Calculated properties

When tetragonal Sc4CS3 in I4/mmm, no. 139 is calculated with DFT-r2SCAN (remark: metallic, and in good metals electrons carry most of the heat), the carrier thermal conductivity at room temperature according to the Wiedemann–Franz law is 21 W m-1 K-1, the B/G is 1.38, the longitudinal sound velocity is 7.78 km/s, the transverse sound velocity is 4.72 km/s, the average speed of sound is 5.22 km/s, the Debye characteristic temperature is 609 K and the minimal lattice thermal conductivity (k_min) is 1.5 W m-1 K-1.

When orthorhombic PdPt2Cu2 in Cmmm, no. 65 is calculated with DFT-r2SCAN, the CIELAB lightness is 86, the a* is 1, the b* coordinate in CIELAB colour space is 6 and the CIELAB chroma C* is 6.

When GeOSe in C2 is calculated with DFT-HSE06, the computed lowest direct bandgap is 2.97 eV and the computed band gap with SOC is 2.61 eV.

We ran r2SCAN+rVV10 on orthorhombic Ga4BiAs3 in Amm2, no. 38 and found that its mass-specific heat capacity at room temperature is 0.265 kJ/(kg K).

When the (10-1) face of triclinic Hf3ZrO8 in P1, no. 1 is calculated with band alignment in G0W0 (on r2SCAN's bands), the ionisation energy of the most stable surface (G₀W₀) is 7.43 eV and the EA (G0W0, most stable surface) is 1.21 eV.

When tetragonal Cu9ZnGa2 in P4/mmm, no. 123 is calculated with DFT-r2SCAN, the electronic density of states near the Fermi level (within about 0.4 eV) is 0.255 states/eV per atom.

When the K vacancy in rhombohedral KZn4P3 in R-3m, no. 166 (in the growth that favours it most) is calculated with r2SCAN with HSE06 band edges, the E_f(q = 0, EF = E_VBM) is 0.79 eV and the E_f(q = -1, EF = E_VBM) is 0.80 eV.

When η′-Cu6Sn5 (100) on tetragonal HfO2 (100), lattice match 2 is calculated with r2SCAN+rVV10 (remark: this method failed a lab check: work of separation), the W_sep is 0.849 J/m2.

We ran DFT-r2SCAN on tetragonal Zr2TaZn in P4/mmm, no. 123 and found that its 4d-projected electron count per Zr site in the occupied bands is 3.3, its occupied Zr 4d band centre relative to EF is -1.47 eV, its 5d-projected electron count per Ta site in the occupied bands is 4.1, its occupied Ta 5d band centre relative to EF is -1.28 eV, its 3d-projected electron count per Zn site in the occupied bands is 9.9 and its occupied Zn 3d band centre relative to EF is -7.13 eV.

We ran BEEF-vdW on cubic InNbO4 in F-43m, no. 216 (on the lattice of YNbO4) and found that its frequency of the lowest Γ-point optical mode (negative values denote imaginary frequencies) is 125.1 cm^-1.

When monoclinic Sc3Co6In2Ga in C2/m, no. 12 is calculated with DFT-PBEsol, the V/N is 14 A^3/atom.

We ran DFT-r2SCAN on orthorhombic MgFe2Al10 in Cmcm, no. 63 and found that its d ln M/d ln V is 6.46 and its bulk modulus B is 94.4 GPa.